{"formula": "Ni6MoTi", "sg": "#187", "xc": "r2SCAN", "unit cell volume [Å³]": 91.84, "number of atoms in the cell": 8, "volume per atom [Å³]": 11.48}
{"formula": "Rh2Zr2ZnMg", "sg": "#74", "xc": "r2SCAN+rVV10", "unit cell volume [Å³]": 404.8, "number of formula units Z": 4}
{"formula": "Cd3In", "sg": "#221", "xc": "PBEsol", "unit-cell volume (Z = 1) [Å³]": 86.99, "volume per atom [Å³]": 21.75}
{"formula": "Bi2TiHf3As2", "sg": "#187", "xc": "r2SCAN", "volume of the conventional unit cell [Å³]": 348.7, "number of formula units Z": 2}
{"formula": "AlInMgO4", "sg": "#160", "xc": "PBEsol", "cell volume (hexagonal axes) [Å³]": 235.1, "number of formula units Z": 3}
{"formula": "Ba2ZnF6", "sg": "I4/mmm", "xc": "r2SCAN", "volume of the conventional unit cell [Å³]": 271.3, "number of formula units Z": 2}
{"formula": "Nb4Au", "sg": "Fmmm", "xc": "PBEsol", "unit cell volume [Å³]": 345.5, "number of atoms in the cell": 20}
{"formula": "Zn2Li3NaI8", "sg": "#81", "xc": "r2SCAN+rVV10", "cell volume V [Å³]": 506.4, "number of formula units Z": 1, "volume per atom [Å³]": 36.17}
{"formula": "AlSc2InSe6", "sg": "#146", "xc": "PBEsol", "conventional cell volume (hexagonal axes) [Å³]": 698.3, "number of atoms in the cell": 30}
{"formula": "Ru4Sr2Si2AsP", "sg": "#38", "xc": "LAK", "unit cell volume (20 atoms) [Å³]": 378.3}
{"formula": "RbNaCdO2", "sg": "Pnma", "xc": "HSE06", "unit-cell volume [Å³]": 344.2, "number of formula units Z": 4, "volume per atom [Å³]": 17.21}
{"formula": "PbIrNb", "sg": "#216", "xc": "PET-OMAD-S (machine-learned potential)", "volume of the unit cell (12 atoms) [Å³]": 246.1}